First-principles data

DFT-r2SCAN gives B2O4Yb (space group Pbcn) a L* of 35, a CIELAB a* (+ red, − green) of 0.00, a color parameter b* of -4 and a metric chroma C*_ab of 4.
DFT-r2SCAN predicts that pyrite-type N2Pd has a L* of 77, a CIELAB a* (+ red, − green) of 10, a color parameter b* of 1 and a metric chroma C*_ab of 10.
DFT-r2SCAN predicts that IrMoNbZr (space group F-43m) has a L* of 83, a CIELAB a* (+ red, − green) of -4, a color parameter b* of -2 and a metric chroma C*_ab of 4.
DFT-r2SCAN predicts that La3PdPt2In3 (space group P-62m) has a L* of 77, a CIELAB a* (+ red, − green) of 2, a color parameter b* of 9 and a metric chroma C*_ab of 9.
DFT-r2SCAN gives Ag5Ca6Sn (space group Immm) a L* of 79, a CIELAB a* (+ red, − green) of 2, a color parameter b* of 10 and a metric chroma C*_ab of 10.
DFT-r2SCAN gives FeV3 (space group Fm-3m) a L* of 84, a CIELAB a* (+ red, − green) of -4, a color parameter b* of 4 and a metric chroma C*_ab of 6.
DFT-r2SCAN gives CaNi2Si2 (space group P4/nmm) a L* of 80, a CIELAB a* (+ red, − green) of 3, a color parameter b* of 10 and a metric chroma C*_ab of 11.
DFT-r2SCAN predicts that Mo4Ti (space group R-3m) has a L* of 82, a CIELAB a* (+ red, − green) of -1, a color parameter b* of 1 and a metric chroma C*_ab of 1.
DFT-r2SCAN predicts that NbNiPtV (space group Pmmm) has a L* of 82, a CIELAB a* (+ red, − green) of 4, a color parameter b* of 6 and a metric chroma C*_ab of 7.
DFT-r2SCAN gives AlIn2Y2 (space group C2/m) a L* of 76, a CIELAB a* (+ red, − green) of 0.00, a color parameter b* of 1 and a metric chroma C*_ab of 1.
r²SCAN+rVV10 predicts that Y6SnP2Te3 (space group C2/m) has a L* of 62, a CIELAB a* (+ red, − green) of 3, a color parameter b* of 0.00 and a metric chroma C*_ab of 3.
DFT-r2SCAN gives AuCaMg (space group P-62m) a L* of 88, a CIELAB a* (+ red, − green) of -2, a color parameter b* of 5 and a metric chroma C*_ab of 5.
DFT-r2SCAN predicts that Ag4Mg3Sc (space group P4/mmm) has a L* of 84, a CIELAB a* (+ red, − green) of 2, a color parameter b* of -3 and a metric chroma C*_ab of 3.
DFT-r2SCAN predicts that GaW4S8 (space group F-43m) has a L* of 67, a CIELAB a* (+ red, − green) of -3, a color parameter b* of -4 and a metric chroma C*_ab of 5.
DFT-r2SCAN gives ordered TaW0.2Mo0.8 (space group P4/mmm) a L* of 76, a CIELAB a* (+ red, − green) of 3, a color parameter b* of 1 and a metric chroma C*_ab of 3.
DFT-r2SCAN gives Fe2GeIr (space group F-43m) a L* of 82, a CIELAB a* (+ red, − green) of -3, a color parameter b* of 17 and a metric chroma C*_ab of 18.
DFT-r2SCAN predicts that PdRhTi (space group P63/mmc) has a L* of 83, a CIELAB a* (+ red, − green) of -2, a color parameter b* of 3 and a metric chroma C*_ab of 3.
DFT-r2SCAN gives AlMo14W (space group P4/mmm) a L* of 81, a CIELAB a* (+ red, − green) of 3, a color parameter b* of 1 and a metric chroma C*_ab of 3.
DFT-r2SCAN gives YIrSb (space group Pnma) a L* of 69, a CIELAB a* (+ red, − green) of 3, a color parameter b* of 0.00 and a metric chroma C*_ab of 3.
DFT-r2SCAN predicts that TaNi3 (space group P21/m) has a L* of 80, a CIELAB a* (+ red, − green) of 0.00, a color parameter b* of -2 and a metric chroma C*_ab of 2.
DFT-r2SCAN predicts that VFe2Rh (space group P4/mmm) has a L* of 84, a CIELAB a* (+ red, − green) of -1, a color parameter b* of 1 and a metric chroma C*_ab of 1.
DFT-r2SCAN predicts that SrAl2Ge2 (space group P-3m1) has a L* of 73, a CIELAB a* (+ red, − green) of 1, a color parameter b* of -6 and a metric chroma C*_ab of 6.
DFT-r2SCAN predicts that BaCaNi4Si2 (space group P-6m2) has a L* of 73, a CIELAB a* (+ red, − green) of 3, a color parameter b* of -3 and a metric chroma C*_ab of 4.
DFT-r2SCAN gives Ni3AlB (space group P63/mmc) a L* of 67, a CIELAB a* (+ red, − green) of 9, a color parameter b* of -5 and a metric chroma C*_ab of 10.
DFT-r2SCAN predicts that RuY2 (space group P-62m) has a L* of 79, a CIELAB a* (+ red, − green) of -1, a color parameter b* of -2 and a metric chroma C*_ab of 2.
DFT-r2SCAN predicts that Al4MgY5 (space group P4/mmm) has a L* of 82, a CIELAB a* (+ red, − green) of 0.00, a color parameter b* of 1 and a metric chroma C*_ab of 2.
DFT-r2SCAN gives CuMgPdSr (space group R3m) a L* of 81, a CIELAB a* (+ red, − green) of 2, a color parameter b* of 9 and a metric chroma C*_ab of 9.
r²SCAN+rVV10 gives La8Bi3AsTe4 (space group R-3m) a L* of 62, a CIELAB a* (+ red, − green) of 0.00, a color parameter b* of -4 and a metric chroma C*_ab of 4.
DFT-r2SCAN predicts that ZrAlB4 (space group P6/mmm) has a L* of 71, a CIELAB a* (+ red, − green) of 3, a color parameter b* of 3 and a metric chroma C*_ab of 4.
DFT-r2SCAN gives Re3N (space group P-6m2) a L* of 77, a CIELAB a* (+ red, − green) of -1, a color parameter b* of 2 and a metric chroma C*_ab of 2.
DFT-r2SCAN gives MoPd2Ti3 (space group Cmmm) a L* of 81, a CIELAB a* (+ red, − green) of -4, a color parameter b* of 2 and a metric chroma C*_ab of 4.
DFT-r2SCAN predicts that Mg2CuAg (space group P4/mmm) has a L* of 91, a CIELAB a* (+ red, − green) of -3, a color parameter b* of -2 and a metric chroma C*_ab of 4.